Computed values

| compound | space group | method | remark | result |
|---|---|---|---|---|
| ordered BeSn0.5Si0.5Sb2 | I-4 | PBEsol0 | - | volume of the unit cell 407.3 Å³; number of atoms in the cell 16 |
| ZnGePAs | R3m | PET-MAD-S 1.6 (machine-learned potential) | - | volume of the unit cell (hexagonal axes) 258.0 Å³; number of formula units Z 3; volume per atom 21.50 Å³ |
| Ga3As2Sb | Imm2 | PET-OMat-S+D3(BJ) (machine-learned potential) | - | volume of the unit cell (Z = 2) 297.6 Å³ |
| Fe4Ni3Pt3Cu2 | I4/mmm | SevenNet-0 (machine-learned potential) | doubtful: it relaxed to a cell whose proportions differ from the given one's by over 8% | volume of the unit cell 305.7 Å³; number of atoms in the cell 24 |
| AuAg | Pmma | EAM (force field) | - | volume of the unit cell 67.41 Å³; number of formula units Z 2 |
| AgBGeO4 | I-4 | vdW-DF2 | - | volume of the unit cell (Z = 2) 180.3 Å³; volume per atom 12.88 Å³ |
| Mg3Ni2Si2 | Pbcm | r²SCAN | - | volume of the unit cell 433.7 Å³; number of formula units Z 4 |
| Cs2KMoBr3Cl3 | Fmm2 | LDA | - | volume of the unit cell 1205 Å³; number of atoms in the cell 40 |